PdBaBr5 (space group C2/c) | r2SCAN+rVV10 | energy above the hull (EAH) 31 meV per atom | atomization energy per atom 3.28 eV/atom | electronic DOS g(E_F) 0.05 per eV per atom | unrenormalized Sommerfeld coefficient γ_0 0.84 mJ/(mol K²) | volumetric mass density 5.25 g/cm^3
Au7Cu3Pd (space group P3m1) | r²SCAN | energy above the hull (EAH) 78 meV per atom | atomization energy per atom 3.60 eV/atom | electronic DOS g(E_F) 0.31 per eV per atom | unrenormalized Sommerfeld coefficient γ_0 8.0 mJ/(mol K²) | volumetric mass density 15.2 g/cm^3 | formation energy with SOC 0.004 eV/atom
MgCa7 (space group I4/mmm) | r²SCAN | energy above the hull (EAH) 27 meV per atom | atomization energy per atom 2.03 eV/atom | electronic DOS g(E_F) 1.08 per eV per atom | unrenormalized Sommerfeld coefficient γ_0 20.40 mJ/(mol K²) | volumetric mass density 1.59 g/cm^3
WCr2F8 (space group P-1) | r2SCAN+U | heat capacity at constant volume (50 K) 50 J/(mol K) | heat capacity at constant volume (100 K) 119 J/(mol K) | heat capacity at constant volume (200 K) 198 J/(mol K) | heat capacity at constant volume (298 K) 231 J/(mol K) | heat capacity at constant volume (600 K) 262 J/(mol K) | heat capacity at constant volume (1000 K) 270 J/(mol K)